Simulation summary

ZnIn2Bi [P4/mmm] by r2SCAN+rVV10 => principal component of the electric field gradient at the zinc site -0.53 ×10²¹ V/m², EFG asymmetry parameter η at the Zn site 0.00, absolute value of eQV_zz/h at the zinc nucleus 1.56 MHz, highest Zn NQR frequency 0.467 MHz, principal component of the electric field gradient at the bismuth site -21.6 ×10²¹ V/m², EFG asymmetry parameter η at the Bi site 0.00
Li6U2ZrN6 [P-31m] by r²SCAN => principal component of the electric field gradient at the lithium site -0.09 ×10²¹ V/m², EFG asymmetry parameter η at the Li site 0.77, absolute value of eQV_zz/h at the lithium nucleus 0.087 MHz, highest Li NQR frequency 0.048 MHz, principal component of the electric field gradient at the zirconium site 3.75 ×10²¹ V/m², EFG asymmetry parameter η at the Zr site 0.00
Ni6Cu5Zn [Immm, orthorhombic] by r²SCAN => principal component of the electric field gradient at the zinc site -1.22 ×10²¹ V/m², EFG asymmetry parameter η at the Zn site 0.01, absolute value of eQV_zz/h at the zinc nucleus 3.60 MHz, highest Zn NQR frequency 1.08 MHz
Ca3RhAg [Fmmm, orthorhombic] by r²SCAN => principal component of the electric field gradient at the rhodium site -9.87 ×10²¹ V/m², EFG asymmetry parameter η at the Rh site 0.81, principal component of the electric field gradient at the silver site 3.98 ×10²¹ V/m², EFG asymmetry parameter η at the Ag site 0.02
La8Ru3Rh2 [C2/m, monoclinic] by r²SCAN => principal component of the electric field gradient at the rhodium site -6.82 ×10²¹ V/m², EFG asymmetry parameter η at the Rh site 0.43
InTi4Te8 [R3m, rhombohedral] by r2SCAN+rVV10 => principal component of the electric field gradient at the indium site -3.23 ×10²¹ V/m², EFG asymmetry parameter η at the In site 0.00, absolute value of eQV_zz/h at the indium nucleus 60.3 MHz, highest In NQR frequency 10.0 MHz
PdGeSe [Pca21] by r²SCAN => principal component of the electric field gradient at the germanium site 8.00 ×10²¹ V/m², EFG asymmetry parameter η at the Ge site 0.22, absolute value of eQV_zz/h at the germanium nucleus 37.9 MHz, highest Ge NQR frequency 6.29 MHz, principal component of the electric field gradient at the selenium site 4.26 ×10²¹ V/m²
Nb4VGe3 [I4/mcm] by r²SCAN => principal component of the electric field gradient at the niobium site 1.72 ×10²¹ V/m², EFG asymmetry parameter η at the Nb site 0.28, absolute value of eQV_zz/h at the niobium nucleus 13.3 MHz, highest Nb NQR frequency 2.20 MHz, principal component of the electric field gradient at the vanadium site -4.02 ×10²¹ V/m², EFG asymmetry parameter η at the V site 0.00
CsZnPuSe3 [Cmcm] by r2SCAN+rVV10 => principal component of the electric field gradient at the cesium site 4.44 ×10²¹ V/m², EFG asymmetry parameter η at the Cs site 0.65, absolute value of eQV_zz/h at the cesium nucleus 0.369 MHz, highest Cs NQR frequency 0.075 MHz, principal component of the electric field gradient at the zinc site -4.08 ×10²¹ V/m², EFG asymmetry parameter η at the Zn site 0.16
Ca2LaGa4 [Immm, orthorhombic] by r²SCAN => principal component of the electric field gradient at the calcium site -0.82 ×10²¹ V/m², EFG asymmetry parameter η at the Ca site 0.35, absolute value of eQV_zz/h at the calcium nucleus 0.809 MHz, highest Ca NQR frequency 0.171 MHz, principal component of the electric field gradient at the lanthanum site -3.85 ×10²¹ V/m², EFG asymmetry parameter η at the La site 0.24
Au12Zn5Al2 [C2/m, monoclinic] by r²SCAN => principal component of the electric field gradient at the aluminum site 2.14 ×10²¹ V/m², EFG asymmetry parameter η at the Al site 0.19, absolute value of eQV_zz/h at the aluminum nucleus 7.57 MHz, highest Al NQR frequency 2.26 MHz
Ag3InGa9 [C2/m, monoclinic] by r²SCAN => principal component of the electric field gradient at the indium site 6.58 ×10²¹ V/m², EFG asymmetry parameter η at the In site 0.86, absolute value of eQV_zz/h at the indium nucleus 123 MHz, highest In NQR frequency 19.2 MHz
Ni6GaAl [P4/mmm, tetragonal] by r²SCAN => principal component of the electric field gradient at the gallium site 0.29 ×10²¹ V/m², EFG asymmetry parameter η at the Ga site 0.00, absolute value of eQV_zz/h at the gallium nucleus 1.19 MHz, highest Ga NQR frequency 0.597 MHz, principal component of the electric field gradient at the aluminum site -0.08 ×10²¹ V/m², EFG asymmetry parameter η at the Al site 0.00
ScTaPt2 [Amm2, orthorhombic] by r²SCAN => principal component of the electric field gradient at the scandium site 4.00 ×10²¹ V/m², EFG asymmetry parameter η at the Sc site 0.41, absolute value of eQV_zz/h at the scandium nucleus 21.3 MHz, highest Sc NQR frequency 4.49 MHz
Li3Mn2TaS6 [C2/m, monoclinic] by r²SCAN => principal component of the electric field gradient at the manganese site 0.38 ×10²¹ V/m², EFG asymmetry parameter η at the Mn site 0.63, absolute value of eQV_zz/h at the manganese nucleus 2.99 MHz, highest Mn NQR frequency 0.842 MHz, principal component of the electric field gradient at the tantalum site -1.63 ×10²¹ V/m², EFG asymmetry parameter η at the Ta site 0.68
Y2HfRh5B2 [P4/mbm, tetragonal] by r²SCAN => principal component of the electric field gradient at the yttrium site 7.46 ×10²¹ V/m², EFG asymmetry parameter η at the Y site 0.20, principal component of the electric field gradient at the hafnium site 1.33 ×10²¹ V/m², EFG asymmetry parameter η at the Hf site 0.00, absolute value of eQV_zz/h at the hafnium nucleus 108 MHz, highest Hf NQR frequency 23.2 MHz
CsRbSiSeS2 [C2/m] by r2SCAN+rVV10 => principal component of the electric field gradient at the cesium site 5.31 ×10²¹ V/m², EFG asymmetry parameter η at the Cs site 0.91, absolute value of eQV_zz/h at the cesium nucleus 0.440 MHz, highest Cs NQR frequency 0.086 MHz, principal component of the electric field gradient at the rubidium site 2.97 ×10²¹ V/m², EFG asymmetry parameter η at the Rb site 0.63
Na3PO3Se [R3c, rhombohedral] by r²SCAN => principal component of the electric field gradient at the oxygen site 8.10 ×10²¹ V/m², EFG asymmetry parameter η at the O site 0.04, absolute value of eQV_zz/h at the oxygen nucleus 5.01 MHz, highest O NQR frequency 1.50 MHz, principal component of the electric field gradient at the selenium site 34.7 ×10²¹ V/m², EFG asymmetry parameter η at the Se site 0.00
Sc6Ni5Ge [Immm, orthorhombic] by r²SCAN => principal component of the electric field gradient at the germanium site -1.95 ×10²¹ V/m², EFG asymmetry parameter η at the Ge site 0.94, absolute value of eQV_zz/h at the germanium nucleus 9.23 MHz, highest Ge NQR frequency 1.42 MHz
sodium nitrite [Imm2, orthorhombic] by r²SCAN => principal component of the electric field gradient at the sodium site -0.49 ×10²¹ V/m², EFG asymmetry parameter η at the Na site 0.01, absolute value of eQV_zz/h at the sodium nucleus 1.24 MHz, highest Na NQR frequency 0.620 MHz, principal component of the electric field gradient at the nitrogen site -12.2 ×10²¹ V/m², EFG asymmetry parameter η at the N site 0.36
AgHgAt2 [P-1, triclinic] by r2SCAN+rVV10 => principal component of the electric field gradient at the silver site 1.54 ×10²¹ V/m², EFG asymmetry parameter η at the Ag site 0.58
Ni5Sb [Cmmm] by r²SCAN => principal component of the electric field gradient at the antimony site 1.84 ×10²¹ V/m², EFG asymmetry parameter η at the Sb site 0.06, absolute value of eQV_zz/h at the antimony nucleus 24.1 MHz, highest Sb NQR frequency 7.23 MHz
VSbS3 [Pnma] by r2SCAN+rVV10 => principal component of the electric field gradient at the vanadium site 2.06 ×10²¹ V/m², EFG asymmetry parameter η at the V site 0.35, absolute value of eQV_zz/h at the vanadium nucleus 2.59 MHz, highest V NQR frequency 0.549 MHz, principal component of the electric field gradient at the antimony site -24.0 ×10²¹ V/m², EFG asymmetry parameter η at the Sb site 0.26
Zr3AuC [Cmcm, orthorhombic] by r²SCAN => principal component of the electric field gradient at the carbon site 0.38 ×10²¹ V/m²
Cs2Sr2(CO3)3 [I2_13, cubic] by r²SCAN => principal component of the electric field gradient at the cesium site -5.99 ×10²¹ V/m², EFG asymmetry parameter η at the Cs site 0.00, absolute value of eQV_zz/h at the cesium nucleus 0.497 MHz, highest Cs NQR frequency 0.107 MHz, principal component of the electric field gradient at the strontium site 5.54 ×10²¹ V/m², EFG asymmetry parameter η at the Sr site 0.00
Tl2CoBr2F2 [C2/m, monoclinic] by r2SCAN+U+rVV10 => principal component of the electric field gradient at the bromine site -8.39 ×10²¹ V/m², EFG asymmetry parameter η at the Br site 0.36, absolute value of eQV_zz/h at the bromine nucleus 62.6 MHz, highest Br NQR frequency 32.0 MHz, principal component of the electric field gradient at the fluorine site 5.48 ×10²¹ V/m², EFG asymmetry parameter η at the F site 0.30
Mg4Au2Sn [R-3m, rhombohedral] by r²SCAN => principal component of the electric field gradient at the tin site 9.82 ×10²¹ V/m², EFG asymmetry parameter η at the Sn site 0.00
YMnW2O8 [P1, triclinic] by r2SCAN+U => principal component of the electric field gradient at the yttrium site 7.02 ×10²¹ V/m², EFG asymmetry parameter η at the Y site 0.26, principal component of the electric field gradient at the manganese site 5.85 ×10²¹ V/m², EFG asymmetry parameter η at the Mn site 0.93, absolute value of eQV_zz/h at the manganese nucleus 46.7 MHz, highest Mn NQR frequency 12.5 MHz
K4CuV5O15Cl [P4, tetragonal] by r2SCAN+U => principal component of the electric field gradient at the potassium site -1.31 ×10²¹ V/m², EFG asymmetry parameter η at the K site 0.88, absolute value of eQV_zz/h at the potassium nucleus 1.91 MHz, highest K NQR frequency 1.07 MHz, principal component of the electric field gradient at the copper site -21.4 ×10²¹ V/m², EFG asymmetry parameter η at the Cu site 0.00
Y3Co4Ga4 [I-43m, cubic] by r²SCAN => principal component of the electric field gradient at the gallium site -9.30 ×10²¹ V/m², EFG asymmetry parameter η at the Ga site 0.04, absolute value of eQV_zz/h at the gallium nucleus 38.4 MHz, highest Ga NQR frequency 19.2 MHz
CsRb2K2ReO6 [C2/m, monoclinic] by r²SCAN => principal component of the electric field gradient at the cesium site -29.5 ×10²¹ V/m², EFG asymmetry parameter η at the Cs site 0.04, absolute value of eQV_zz/h at the cesium nucleus 2.45 MHz, highest Cs NQR frequency 0.525 MHz, principal component of the electric field gradient at the rubidium site -11.4 ×10²¹ V/m², EFG asymmetry parameter η at the Rb site 0.17
LaY2Ni3In3 [Amm2] by r²SCAN => principal component of the electric field gradient at the lanthanum site -6.64 ×10²¹ V/m², EFG asymmetry parameter η at the La site 0.33, absolute value of eQV_zz/h at the lanthanum nucleus 33.1 MHz, highest La NQR frequency 7.01 MHz, principal component of the electric field gradient at the yttrium site 1.51 ×10²¹ V/m², EFG asymmetry parameter η at the Y site 0.75